Simulation summary

| Compound | Space group | Theory | Result |
|---|---|---|---|
| Ca1 Ga1 Rh2 Sn1 | P4/nmm | DFT-r2SCAN | mean Bader effective charge QB of Ca 1.45 e; mean Bader effective charge QB of Rh -1.00 e; mean Bader effective charge QB of Ga 0.22 e; mean Bader effective charge QB of Sn 0.34 e |
| NaGeTaO5 | C2/c | DFT-r2SCAN | calculated Eg 4.06 eV |